Simulation summary

formula & symmetry & theory & ħω_p [eV] & RMS Fermi velocity [×10⁵ m/s] & ρ$_{0}$ × λ [×10⁻¹⁶ Ω m²] & ω$_{p}$,min [eV] & maximum plasma energy ħω_p [eV] & product of resistivity and electron mean free path along the most favourable axis [×10⁻¹⁶ Ω m²] \\
\hline
TaNbV2Ni2 & Amm2 & DFT-r2SCAN & 2.08 & 1.72 & 20.7 & 1.89 & 2.42 & 16.0 \\
tetragonal Co$_{2}$MnGe & P4/mmm & DFT-r2SCAN & 3.52 & 4.15 & 18.0 & 3.49 & 3.53 & 17.9 \\